First-principles data

Task: estimate the r²SCAN result for NiRu2Sc3 [Cmmm].
Answer: unit cell volume (Z = 2) 192.5 Å³

Task: estimate the SevenNet-l3i5 (machine-learned potential) result for Al4GaInN6 [Cm].
Answer: unit cell volume 278.8 Å³ and number of atoms in the cell 24

Task: estimate the r²SCAN result for SnAu2Sc [Cmcm].
Answer: unit cell volume 326.6 Å³ and number of atoms in the cell 16

Task: estimate the vdW-DF3-opt1 result for C [R-3m].
Answer: unit cell volume (hexagonal axes) 106.4 Å³ and number of atoms in the cell 12

Q: What does r²SCAN give for CuHg2InTeS3 [P1]?
A: The unit cell volume is 204.9 Å³ and the number of atoms in the cell is 8.

Task: estimate the r²SCAN+rVV10 result for CrLiSe2 [R-3m].
Answer: unit cell volume (hexagonal axes) 219.2 Å³ and number of atoms in the cell 12

Task: estimate the r²SCAN result for Mn2FePd6Cu [I-4m2].
Answer: unit cell volume 572.4 Å³, number of formula units Z 4 and volume per atom 14.31 Å³

Task: estimate the r²SCAN+rVV10 result for SnMg2PBr3 [P-3m1].
Answer: unit cell volume 1748 Å³ and number of formula units Z 10

Q: What does r²SCAN+rVV10 give for TaAgS2 [P63mc]?
A: The unit cell volume (Z = 2) is 142.6 Å³.

Q: What does PBE give for CrO2Cl2 [Fmm2]?
A: The unit cell volume (20 atoms) is 659.4 Å³.

Q: What does r²SCAN give for Ga2CaSe4 [I-4]?
A: The unit cell volume (Z = 2) is 373.7 Å³.

Task: estimate the r²SCAN result for SnNa2TeO6 [R3].
Answer: unit cell volume (hexagonal axes, 30 atoms) 390.3 Å³

Q: What does LDA give for trigonal Te [P3121]?
A: The unit cell volume is 96.35 Å³ and the number of atoms in the cell is 3.

Q: What does HSE06 give for KFr3BrCl3 [Amm2]?
A: The unit cell volume is 707.4 Å³, the number of formula units Z is 2 and the volume per atom is 44.21 Å³.

Task: estimate the SevenNet-l3i5 (machine-learned potential) result for TiZrSr2O6 [Pmm2].
Answer: unit cell volume 137.9 Å³ and number of formula units Z 1

Task: estimate the PBEsol result for L12 ScGa3 [Pm-3m].
Answer: unit cell volume (4 atoms) 66.63 Å³

Q: What does PET-OMat-S (machine-learned potential) give for Pb2BeMgP4 [I-4]?
A: The unit cell volume (Z = 2) is 383.1 Å³ and the volume per atom is 23.95 Å³.

Task: estimate the PBEsol result for SrAu2 [Fd-3m].
Answer: unit cell volume 531.3 Å³ and number of atoms in the cell 24

Task: estimate the MACE-MPA-0 (machine-learned potential) result for Ni5PdFeMn [Amm2].
Answer: unit cell volume (Z = 2) 191.4 Å³

Q: What does r²SCAN give for Mo2Zr [P63/mmc]?
A: The unit cell volume is 219.2 Å³ and the number of atoms in the cell is 12.

Q: What does PBEsol give for TiKS2 [R-3m]?
A: The unit cell volume (hexagonal axes) is 236.9 Å³ and the number of formula units Z is 3.

Q: What does PBEsol give for PdCoSc2 [P4/mmm]?
A: The unit cell volume is 64.05 Å³ and the number of atoms in the cell is 4.

Task: estimate the r²SCAN result for AgCo4Zr [F-43m].
Answer: unit cell volume (Z = 4) 322.6 Å³

Task: estimate the PBEsol result for Mo2TiZrSi2 [P4mm].
Answer: unit cell volume 95.88 Å³, number of formula units Z 1 and volume per atom 15.98 Å³